Ta2NiS4 in P-3m1, trigonal, two-dimensional crystal, 1 ML by LDA -> cleavage energy 0.23 J/m^2
CsRb3Zn2Pb2 in Pm by HSE06 -> calculated bandgap energy 0.52 eV
amorphous B78H22 at 2.230 g/cm³ by r2SCAN with HSE06's shift (remark: a learned potential made the glass; this method failed a lab check: refractive index) -> index of refraction (n) for 633 nm light 3.325
TaIr3 in P6_3/mmc, hexagonal by r²SCAN -> main component V_zz of the EFG tensor at Ta -6.87 ×10²¹ V/m², EFG asymmetry (Ta) 0.00, Ta quadrupolar coupling magnitude 526 MHz, highest nuclear quadrupole resonance frequency of tantalum 113 MHz
wurtzite-stannite copper zinc silicon selenide, V(Cu) by r2SCAN with HSE06 band edges -> (0/-) defect level above the top of the valence band 0.07 eV, (0/-) defect level below the bottom of the conduction band 1.60 eV
TaWMo2P4 in Fmm2, orthorhombic by LDA -> formation energy per atom -0.76 eV atom⁻¹
monolayer MoSSe (Se side down) on Mg(0001) by r2SCAN+rVV10 -> work per unit area to rigidly separate the interface 0.504 J/m^2, equilibrium interlayer distance d_eq 2.80 Å, work function Φ of the contact 3.85 eV, vacuum-level shift ΔE_vac upon sheet adsorption 1.09 eV
SrCaTe2 in R-3m, rhombohedral by r2SCAN + SOC -> Seebeck coefficient S_a of the undoped material at 900 K -266 μV K⁻¹, Seebeck coefficient S_c of the undoped material at 900 K -267 μV K⁻¹
Cs2AgHgCl6 in I4/mmm, tetragonal by r2SCAN+rVV10 -> volume 29.0 Å3/atom
AgCd2InSe4 in I-42m by HSE06 + SOC -> S (undoped, 600 K) -719 μV K⁻¹, S (undoped, 900 K) -476 μV K⁻¹
AgZn2GaTe4 in I-42m, tetragonal by r2SCAN+rVV10 shifted to the HSE06 gap -> calculated absorption onset relative to the band gap 0.06 eV, direct optical absorption onset E_onset at 10 μm⁻¹ 2.63 eV, α at 589 nm (direct transitions only) 3.7 per μm, ideal solar cell efficiency for a 0.5 μm thick absorber with direct absorption only 25.7 %
SrNi5As3 in Cmcm by r²SCAN -> 3d-projected electron count per Ni site in the occupied bands 8.9, mean energy of the filled nickel 3d states measured from the Fermi level -2.12 eV, 4s-projected electron count per As site in the occupied bands 1.7, mean energy of the filled arsenic 4s states measured from the Fermi level -12.34 eV, 4p-projected electron count per As site in the occupied bands 4.0, mean energy of the filled arsenic 4p states measured from the Fermi level -4.69 eV
Sc6MgCu5 in Cmmm, orthorhombic by r²SCAN -> 3d-projected electron count per Sc site in the occupied bands 2.0, mean energy of the filled scandium 3d states measured from the Fermi level -1.73 eV, 3d-projected electron count per Cu site in the occupied bands 9.7, mean energy of the filled copper 3d states measured from the Fermi level -3.30 eV
K3YNb2O8 in P-3m1, trigonal by HSE06+BSE -> E_b (lowest direct exciton) 1.705 eV, first bright exciton energy E_X 4.367 eV, 589 nm refractive index with excitonic contributions included 1.877
AgS2 in C2/m, monoclinic, T = 600 K by r2SCAN+rVV10 -> upper cut-off frequency enclosing 50% of the integrated spectral thermal conductivity κ(ω) for 100 nm grains 48 cm⁻¹, upper cut-off frequency enclosing 90% of the integrated spectral thermal conductivity κ(ω) for 100 nm grains 86 cm⁻¹
Sn0.489Ca0.511Te in Fm-3m, random alloy by r2SCAN+rVV10 -> energy of mixing 30.7 meV atom⁻¹, solid-solution interaction parameter W 0.246 eV per shared site, density 5.31 g/cc, relative excess volume V^E/V_Vegard 1.2 %
BaSrCa2Te8 in P422, tetragonal by PBEsol -> formation energy per atom -1.10 eV atom⁻¹
Zn4TeSe3 in P-43m, cubic by HSEsol -> formation energy per atom -0.77 eV atom⁻¹
K3MoO4 in Pnma, orthorhombic by r2SCAN+U (remark: the magnetic order is undecided) -> largest atom-resolved magnetic moment 0.39 Bohr magnetons, μ_0M 0.08 T, energy advantage of parallel spin alignment over the best alternative arrangement 0.0 meV per magnetic atom
BaCdAsI in R-3m, rhombohedral by HSE06 -> calculated E_g^dir 1.20 eV, calculated energy gap including spin-orbit interaction 1.09 eV, calculated direct band gap with SOC 1.09 eV
Ca3Al3SbSi2O14 in P321 by r²SCAN -> elastic stiffness C11 168 GPa, elastic stiffness C12 83.3 GPa, elastic stiffness C13 82.9 GPa, elastic stiffness C33 242 GPa, elastic stiffness C44 50.9 GPa, elastic stiffness C14 -1.6 GPa
Hf9Re4Fe in P6_3/mmc, hexagonal by r²SCAN -> 5d-projected electron count per Hf site in the occupied bands 3.0, mean energy of the filled hafnium 5d states measured from the Fermi level -1.85 eV, 5d-projected electron count per Re site in the occupied bands 6.0, mean energy of the filled rhenium 5d states measured from the Fermi level -2.61 eV, 3d-projected electron count per Fe site in the occupied bands 7.0, mean energy of the filled iron 3d states measured from the Fermi level -1.54 eV
tetragonal ZnGeP2(110) covered by tetragonal YSi2(001), fit 2 by r2SCAN+rVV10 (remark: this method failed a lab check: work of separation) -> work per unit area to separate the interface into two free surfaces 1.29 J/m^2
Cs3LiU2S6 in C2/m, monoclinic by r2SCAN+rVV10 -> electronic density of states at the Fermi level N(E_F) 0.17 per eV per atom
R-3m RbErO2(10-14) on Pnma SnS(100) by r2SCAN+rVV10 -> work per unit area to separate the interface into two free surfaces 0.57 J/m^2, shortest nearest-neighbor distance across the interface 2.17 Å, interfacial dipole -1.95 eV
Sc3Sb2Se in Immm, -3.6% uniaxial strain along [100], other dimensions held by r²SCAN -> calculated bandgap energy 0.00 eV
a-HfSiO4–IrMo interface by r2SCAN with HSE06 band edges (remark: a learned potential made the glass; doubtful) -> φ_Bp 4.316 eV
ScMg2Au3 in P-3m1, trigonal by r²SCAN -> CIE L* 84, CIELAB a* 3, colour coordinate b* 7, C* value in CIELAB color space 8
trirutile nickel tantalate, Sn(Ni), 1 of 4 replaced by HSE06 (remark: doubtful: the moment doesn't fit the electron count, so bands are partly filled on this k-mesh) -> calculated largest energy gap near the Fermi level 3.273 eV, calculated energy of the lowest unoccupied state relative to the highest occupied state 0.000 eV, net μ_spin per cell 5 Bohr magnetons, maximum atom-resolved spin moment 1.754 Bohr magnetons
Hf2(CN2)N2 in P-3m1, trigonal, Ni(Hf) by r2SCAN with HSE06 band edges -> (2+/+) defect level below the bottom of the conduction band 3.36 eV, (+/0) defect level below the bottom of the conduction band 3.18 eV, (0/-) defect level above the top of the valence band 1.05 eV, (0/-) defect level below the bottom of the conduction band 2.50 eV
LaMgPt4 in F-43m, cubic by r²SCAN -> R(450 nm) 54 %, R(550 nm) 53 %, R(633 nm) 53 %, R(650 nm) 52 %
Rb2PbO3 in Cmc2_1, orthorhombic by r²SCAN -> energy above the ground-state hull 0.0 meV atom⁻¹, atomisation energy per atom 3.49 eV atom⁻¹, density 5.78 g/cc, DFT+SOC formation energy -1.314 eV atom⁻¹ [experimental value: Rb2PbO3 (Pnma): density = 5.84 g/cm³ (single crystal, X-ray density, X-ray diffraction)]